Calculated properties

When CsPbI3 [I4/mcm] is calculated with SevenNet-0 (machine-learned potential), the unit cell volume is 1023 Å³ and the number of formula units Z is 4.
When C5H7N11O6 [P-1] is calculated with HSE06+D3(BJ) (remark: doubtful: the cell isn't fully relaxed), the unit cell volume (Z = 2) is 587.4 Å³.
When RhAg2 [I4/mmm] is calculated with r2SCAN+rVV10, the unit cell volume is 94.67 Å³ and the number of formula units Z is 2.
When Cr8N [P4_2/mnm] is calculated with DFT (r2SCAN), the unit cell volume (Z = 2) is 194.5 Å³.
When ordered InSe0.5S0.5 [P-3m1] is calculated with PET-OMat-S+D3(BJ) (machine-learned potential), the unit cell volume (8 atoms) is 222.9 Å³.
We ran SevenNet-l3i5 (machine-learned potential) on InPb2BiO6 [Fm-3m] and found that its unit cell volume is 610.3 Å³, its number of formula units Z is 4 and its volume per atom is 15.26 Å³.
We ran DFT (r2SCAN) on Mn4Al3Sn [P4/nmm] and found that its unit cell volume is 255.8 Å³ and its number of formula units Z is 2.
We ran EAM (force field) on WMo7 [P2/m] and found that its unit cell volume is 125.5 Å³, its number of formula units Z is 1 and its volume per atom is 15.69 Å³.
We ran AM05 on FeB-type HfSi and found that its unit cell volume (8 atoms) is 132.8 Å³.
When BaAg2VSe3S [P1] is calculated with r2SCAN+rVV10, the unit cell volume is 201.1 Å³ and the number of formula units Z is 1.
When Ti2TaW3 [P3m1] is calculated with DFT (r2SCAN), the unit cell volume (Z = 1) is 98.38 Å³ and the volume per atom is 16.40 Å³.
When Ga3Al3Te2SeS3 [P31m] is calculated with HSE06+D3(BJ), the unit cell volume is 288.5 Å³ and the number of atoms in the cell is 12.
We ran optB88-vdW on MnZn3 [Pm-3m] (remark: doubtful) and found that its unit cell volume (4 atoms) is 53.87 Å³.
When TmFeO3 [Pnma] is calculated with r2SCAN+U, the unit cell volume is 219.2 Å³, the number of formula units Z is 4 and the volume per atom is 10.96 Å³.
We ran SevenNet-0 (machine-learned potential) on NbCo6Ti5 [Cmmm] and found that its unit cell volume is 323.7 Å³ and its number of atoms in the cell is 24.
We ran DFT (r2SCAN) on Ti5W3In2 [Pmmm] and found that its unit cell volume is 1372 Å³, its number of atoms in the cell is 80 and its volume per atom is 17.15 Å³.
When Ba2AgAu4Ge3 [P-4m2] is calculated with DFT (r2SCAN), the unit cell volume (Z = 1) is 230.8 Å³.
We ran GFN1-xTB (tight binding) on SC16 GaAs [Pa-3] and found that its unit cell volume is 353.5 Å³ and its number of formula units Z is 8.
We ran r2SCAN+rVV10 on RbPaTe2 [R-3m] and found that its unit cell volume (hexagonal axes) is 444.7 Å³, its number of formula units Z is 3 and its volume per atom is 37.06 Å³.
We ran DFT (r2SCAN) on Ca4TbO(BO3)3 [Cm] and found that its unit cell volume (36 atoms) is 445.7 Å³.
When Lu7BiMo4O24 [C2] is calculated with r2SCAN+U, the unit cell volume (Z = 2) is 889.9 Å³.
We ran DFT (LDA) on Ag7Cu [Fm-3m] and found that its unit cell volume is 497.8 Å³, its number of formula units Z is 4 and its volume per atom is 15.56 Å³.
When MgCdSe2 [P6_3mc] is calculated with PET-OMAD-S (machine-learned potential), the unit cell volume is 217.3 Å³, the number of formula units Z is 2 and the volume per atom is 27.16 Å³.
We ran RPBE on HfW3Mo2N6 [P-3m1] and found that its unit cell volume is 127.0 Å³ and its number of formula units Z is 1.
When CdPbSSe [I-4m2] is calculated with DFT (PBEsol), the unit cell volume (Z = 4) is 387.4 Å³.
When HfZr2CN2 [Immm] is calculated with DFT (PBE), the unit cell volume is 147.6 Å³ and the number of formula units Z is 2.
We ran PBE+D3(BJ) on AlB2As3 [P3m1] and found that its unit cell volume is 193.4 Å³ and its number of formula units Z is 2.
When CoPd2 [I4/mmm] is calculated with DFT (r2SCAN), the unit cell volume (6 atoms) is 83.04 Å³ and the volume per atom is 13.84 Å³.
When VW3Rh8 [C2/m] is calculated with DFT (PBEsol) (remark: doubtful: it relaxed to a cell whose proportions differ from the given one's by over 8%), the unit cell volume (Z = 2) is 336.3 Å³.
We ran WC on CaBe2Ge2 [P4/nmm] and found that its unit cell volume is 156.1 Å³ and its number of formula units Z is 2.
We ran DFT (PBEsol) on B1 ScN and found that its unit cell volume (8 atoms) is 89.03 Å³.
We ran DFT (r2SCAN) on TaS2 [P6_3/mmc] and found that its unit cell volume is 123.1 Å³ and its number of formula units Z is 2.